Simulation summary

Compound	Space group	Method	Oxygen 2p occupation number per atom	Centroid of the occupied O 2p PDOS (E_VBM = 0) [eV]
Sr2RhTeO6	C2/m	DFT-r2SCAN	5.1	-3.83